Computed values

r²SCAN run on Zn3Ni2Ba [Cmcm] finished: elastic constant C11 = 106 GPa, elastic constant C12 = 59.9 GPa, elastic constant C13 = 43.5 GPa, elastic constant C22 = 118 GPa, elastic constant C23 = 67.1 GPa, elastic constant C33 = 140 GPa
r2SCAN+U run on MnSnSb2O8 [Cmmm] finished: elastic constant C44 = 69.5 GPa, elastic constant C55 = 109 GPa, elastic constant C66 = 37.2 GPa
r²SCAN run on GaCu2Sc2 [P4/mbm] finished: elastic constant C11 = 153 GPa, elastic constant C12 = 65.8 GPa, elastic constant C13 = 82.5 GPa, elastic constant C33 = 119 GPa, elastic constant C44 = 62.7 GPa, elastic constant C66 = 45.1 GPa
r²SCAN run on ordered Ta2Sn0.5Ge0.5C [P-6m2] finished: elastic constant C11 = 288 GPa, elastic constant C12 = 113 GPa, elastic constant C13 = 177 GPa, elastic constant C33 = 313 GPa, elastic constant C44 = 139 GPa
r²SCAN run on queitite (Pb4Zn2Si3O15S) finished: elastic constant C11 = 101 GPa, elastic constant C12 = 28.1 GPa, elastic constant C13 = 39.1 GPa, elastic constant C22 = 79.2 GPa, elastic constant C23 = 38.3 GPa, elastic constant C33 = 104 GPa
r2SCAN+rVV10 and r2SCAN run on SnCdAg2Se2S2 [Fmm2] finished: elastic constant C11 = 77.7 GPa, elastic constant C12 = 38.4 GPa, elastic constant C13 = 49.0 GPa, elastic constant C22 = 84.8 GPa, elastic constant C23 = 53.8 GPa, elastic constant C33 = 69.0 GPa
r²SCAN run on TaCu3TeS3 [R3m] finished: elastic constant C11 = 72.9 GPa, elastic constant C12 = 20.4 GPa, elastic constant C13 = 29.5 GPa, elastic constant C33 = 73.9 GPa, elastic constant C44 = 33.3 GPa, elastic constant C14 = 4.8 GPa
r2SCAN+rVV10 and r2SCAN run on CH5FO4PSc [P2_12_12_1] finished: elastic constant C11 = 74.3 GPa, elastic constant C12 = -1.2 GPa, elastic constant C13 = -15.9 GPa, elastic constant C22 = 61.4 GPa, elastic constant C23 = 31.7 GPa, elastic constant C33 = 56.8 GPa
r2SCAN+rVV10 run on AlBa2Sb2 [Ibam] finished: elastic constant C44 = 9.9 GPa, elastic constant C55 = 13.0 GPa, elastic constant C66 = 11.3 GPa
r²SCAN run on La4Cu2N [C2/m] finished: elastic constant C44 = 24.8 GPa, elastic constant C55 = 23.6 GPa, elastic constant C66 = 13.0 GPa, elastic constant C15 = 0.2 GPa, elastic constant C25 = -6.1 GPa, elastic constant C35 = 2.0 GPa
r²SCAN run on NiCaC2 [Amm2] finished: elastic constant C11 = 151 GPa, elastic constant C12 = 44.8 GPa, elastic constant C13 = 53.9 GPa, elastic constant C22 = 331 GPa, elastic constant C23 = 107 GPa, elastic constant C33 = 276 GPa
r²SCAN run on Ga2CuRh4Sc [P4/mmm] finished: elastic constant C11 = 321 GPa, elastic constant C12 = 118 GPa, elastic constant C13 = 151 GPa, elastic constant C33 = 291 GPa, elastic constant C44 = 97.1 GPa, elastic constant C66 = 66.7 GPa
r²SCAN run on ordered La2In0.5Ga0.5 [C2/m] finished: elastic constant C44 = 25.6 GPa, elastic constant C55 = 22.6 GPa, elastic constant C66 = 26.0 GPa, elastic constant C15 = -12.4 GPa, elastic constant C25 = -3.9 GPa, elastic constant C35 = 1.3 GPa
r2SCAN+rVV10 and r2SCAN run on TeS2 [C2] finished: elastic constant C11 = 16.8 GPa, elastic constant C12 = 9.6 GPa, elastic constant C13 = 16.4 GPa, elastic constant C22 = 22.1 GPa, elastic constant C23 = 18.4 GPa, elastic constant C33 = 84.9 GPa
r²SCAN run on CaYO4 [Cm] finished: elastic constant C46 = 10.0 GPa
r²SCAN run on RhVTi [Cmmm] finished: elastic constant C44 = 77.2 GPa, elastic constant C55 = 76.5 GPa, elastic constant C66 = 111 GPa
r2SCAN+rVV10 run on Ca2GeSe4 [Ama2] finished: elastic constant C11 = 57.5 GPa, elastic constant C12 = 20.1 GPa, elastic constant C13 = 34.8 GPa, elastic constant C22 = 55.5 GPa, elastic constant C23 = 19.5 GPa, elastic constant C33 = 80.8 GPa
r²SCAN run on Au5PdMg6 [Immm] finished: elastic constant C11 = 158 GPa, elastic constant C12 = 85.5 GPa, elastic constant C13 = 42.5 GPa, elastic constant C22 = 114 GPa, elastic constant C23 = 84.0 GPa, elastic constant C33 = 157 GPa
r2SCAN+rVV10 and HSE06 run on MnC6N2H4Br2 [P2_1] finished: elastic constant C44 = 17.0 GPa, elastic constant C55 = 3.0 GPa, elastic constant C66 = 3.8 GPa, elastic constant C15 = 0.2 GPa, elastic constant C25 = -0.4 GPa, elastic constant C35 = -0.9 GPa
r²SCAN run on PtCoMnTi [Pmmm] finished: elastic constant C44 = 67.6 GPa, elastic constant C55 = 105 GPa, elastic constant C66 = 120 GPa
r2SCAN+rVV10 run on HfGeS3 [Pnma] finished: elastic constant C44 = 14.9 GPa, elastic constant C55 = 16.0 GPa, elastic constant C66 = 29.4 GPa
r2SCAN+rVV10 run on C24H22Cl2N4O6 [P-1] finished: elastic constant C44 = 9.1 GPa, elastic constant C55 = 7.3 GPa, elastic constant C66 = 7.9 GPa, elastic constant C14 = -0.1 GPa, elastic constant C15 = -3.0 GPa, elastic constant C16 = -2.0 GPa
r2SCAN+rVV10 run on AgZnInSe3 [Cm] finished: elastic constant C46 = -5.6 GPa
r²SCAN run on CuAgO2 [C2/m] finished: elastic constant C44 = 12.9 GPa, elastic constant C55 = 10.4 GPa, elastic constant C66 = 9.3 GPa, elastic constant C15 = 4.9 GPa, elastic constant C25 = -1.1 GPa, elastic constant C35 = -11.7 GPa